DFT results

According to r²SCANh, YAg2 in I4/mmm has a unit-cell volume (6 atoms) of 127.3 Å³.